Q: What does DFT (r2SCAN) give for a film of ZrZn on 4H-SiC(000-1)?
A: The interface energy is 1.69 J/m².

Task: estimate the DFT (PBEsol) result for Cs₂Ag₂HfSe₃S [P1].
Answer: calculated smallest direct gap 2.201 eV

Task: estimate the r2SCAN+rVV10 result for As₂Se₃ (arsenic selenide) [Pnma] (remark: without LO-TO splitting).
Answer: highest zone-center phonon 280 cm-1

Q: What does DFT (r2SCAN) give for MgTaRu₂ [Fm-3m]?
A: The lattice constant a is 6.220 Å, the density is 11.24 g/cm³ and the mean distance to the nearest neighbour is 2.693 Å.

Q: What does r2SCAN+rVV10 with HSE06 band edges give for M-LiTa₃O₈(110) grown on cubic Li₂Se(110)?
A: The valence offset (film less substrate) is -2.71 eV and the conduction offset (film less substrate) is -1.49 eV.

Q: What does r2SCAN with spin–orbit coupling give for KMoO₂(PO₄) [Fddd]?
A: The valence spin splitting is 0.00 meV, the valence spin splitting coefficient α is 0.00 eV Å, the conduction spin splitting is 0.00 meV and the conduction spin splitting coefficient α is 0.00 eV Å.

Q: What does DFT (PBEsol) give for Mg₂In₄AlZnSn₄ [I222]?
A: The calculated band gap is 0.00 eV.

Task: estimate the DFT (PBEsol) result for a S dopant on an O site (site 1 of 3) in keatite (silicon dioxide) [P4₃2₁2] (sublattice concentration 1/24).
Answer: calculated widest gap near the Fermi level 4.575 eV and calculated gap between filled and empty levels 4.575 eV
In the lab, undoped SiO2 (phase not stated) shows a band gap of 8.95 eV.

Q: What does r2SCAN+rVV10 give for hexagonal close-packed Lu(10-10) grown on rhombohedral RbLaO₂(10-14) (remark: this method failed a lab check: work of separation)?
A: The work of separation is 0.96 J/m².

Task: estimate the DFT (r2SCAN) result for Ba₃Au₂Zn₂P₄ [P-3m1].
Answer: elastic constant (C11) 115 GPa, elastic constant (C12) 34.5 GPa, elastic constant (C13) 41.9 GPa, elastic constant (C33) 105 GPa, elastic constant (C44) 35.1 GPa and elastic constant (C14) -2.9 GPa

Q: What does DFT (r2SCAN) give for the (1 0 -2) face of Ti₂GaGeC [P2₁/m]?
A: The surface energy is 1.65 J/m2.

Q: What does DFT (r2SCAN) give for Ag₂Zr(SeO₃)₂F₂ [Cmce]?
A: The energy above hull is 0.0 meV/atom, the cohesive energy is 4.38 eV/atom and the density is 5.43 g/cm³.